Computed values

According to r2SCAN, GaRh2Y6 (Immm) has an interband imaginary permittivity ε″ at 3 eV of 11 and an interband imaginary permittivity ε″ at 5 eV of 6.1. At the r²SCAN+U level, Ca2Mn2Si4O11(OH)4·2H2O (C2) shows a calcium electric field gradient (Vzz) of 1.94 ×10²¹ V/m², an EFG asymmetry parameter η at the Ca site of 0.97, a Ca quadrupolar coupling constant CQ (absolute value) of 1.91 MHz, a highest-frequency Ca NQR line of 0.368 MHz, a manganese electric field gradient (Vzz) of 2.15 ×10²¹ V/m² and an EFG asymmetry parameter η at the Mn site of 0.95. According to r2SCAN, SnAl2AuBa (I4mm) has a wavelength at the reflectance minimum of 490 nm and a reflectivity at the dip wavelength of 53 %. According to r2SCAN, KAgSO4 (P63) has an electron effective mass in the ab plane of 0.56 m0 and an electron mass parallel to the c-axis of 0.75 m0. According to r2SCAN, Zn3Sm (Pnma) has an intensity reflection coefficient at 450 nm of 54 %, an intensity reflection coefficient at 550 nm of 54 %, an intensity reflection coefficient at 633 nm of 55 % and an intensity reflection coefficient at 650 nm of 55 %. According to r2SCAN, BaMg4Ag2Au (R-3m) has an on-site magnetic moment m_Ba of 0.08 μ_B. According to r²SCAN+rVV10, BiIn2Mg2 (P-1) has a distance between the nearest magnesium and indium atoms of 3.08 Å and a distance between the nearest magnesium and bismuth atoms of 3.12 Å. According to r2SCAN, ordered In0.25Al0.75BO3 (R32) (T = 600 K) has a median mean free path of heat-carrying phonons of 9.9 nm, a thermal-conductivity-weighted median phonon group velocity of 4.1 km/s and a τ_median of heat-conducting phonons of 2.4 ps. At the r2SCAN level, RhRe4Ti5 (P4/mmm) shows an intensity reflection coefficient at 450 nm of 50 %, an intensity reflection coefficient at 550 nm of 52 %, an intensity reflection coefficient at 633 nm of 53 % and an intensity reflection coefficient at 650 nm of 53 %. At the r²SCAN+rVV10 level, a cubic Laves phase YRh2 (100)/orthorhombic LiC (011) junction shows a shortest interfacial contact distance of 1.93 Å and a dipole potential step across the interface of 1.69 eV. According to r²SCAN with HSE06 band edges, Fe replacing Dy in dysprosium sesquioxide (P-3m1, #164) has a non-4f unpaired-electron count for net charge +3 of 2, a non-4f unpaired-electron count for net charge +2 of 3, a non-4f unpaired-electron count for net charge +1 of 4, a non-4f unpaired-electron count for net charge 0 of 5, a non-4f unpaired-electron count for net charge -1 of 4 and a non-4f unpaired-electron count for net charge -2 of 3. According to r2SCAN, TiHfAs (I4/mmm) has a 4p orbital population per As atom (occupied states) of 3.8 and an occupied As 4p band center relative to the Fermi level of -4.56 eV.